First-principles data

Formula  Symmetry  Theory  Volume of the unit cell [Å³]  Number of atoms in the cell
Ca2RuNiGe2  P-4m2  PBEsol  115.0  6